We ran r2SCAN+rVV10 on monoclinic CsUOBr4 (C2/m) and found that its net magnetic moment is 0.00 μB per atom.
When cubic Ti2MnBe (Fm-3m) is calculated with r2SCAN meta-GGA, the resistivity at 300 K of a square wire 8 nm wide in r2SCAN, with any correction for spin-orbit coupling is 48.5 μΩ cm, the Drude lifetime of the electrons at 300 K in r2SCAN, with any correction for spin-orbit coupling is 16.1 fs, the phonon-limited resistivity at 77 K by Ziman's formula in r2SCAN, with any correction for spin-orbit coupling is 2.56 μΩ cm, the plasma energy in r2SCAN, with any correction for spin-orbit coupling is 3.32 eV, the rise of the phonon-limited resistivity with temperature at 300 K in r2SCAN, with any correction for spin-orbit coupling is 0.406 % per K and the ratio of the highest to the lowest resistivity by direction is 1.00.
We ran r2SCAN+rVV10 with HSE06 band edges on substitutional tellurium on the antimony site in monoclinic Ca2Sb2S5 (P2_1/c) (site 4e at 0.38 0.66 0.95) (remark: further charges may be stable) and found that its emission width at 300 K (hole capture at charge -1) is 0.43 eV.
We ran r2SCAN+rVV10 with HSE06 band edges on monolayer BiClTe stacked on monolayer MoTe2 (remark: this method failed a lab check: barrier for holes) and found that its hole barrier from the lower sheet into the upper is 0.904 eV.
When monoclinic Ca8IrAu2 (Cm) is calculated with r2SCAN meta-GGA, the states at Fermi level with spin-orbit coupling is 0.54 per eV per atom.
When cubic CsRbSe (F-43m) is calculated with BEEF-vdW, the formation energy is -1.10 eV per atom.
We ran r2SCAN + SOC on rhombohedral ZrFeCo2 (R-3m) and found that its orbital moments (spins along c, Co) is 0.085 μB and its orbital moments (spins along a, Co) is 0.079 μB.
We ran HSE06 + SOC on holes in RhSb2 (P21/c) and found that its highest power factor over relaxation time (300 K) is 13 ×10¹⁰ W/(m K² s), its highest power factor over relaxation time (600 K) is 43 ×10¹⁰ W/(m K² s) and its highest power factor over relaxation time (900 K) is 74 ×10¹⁰ W/(m K² s).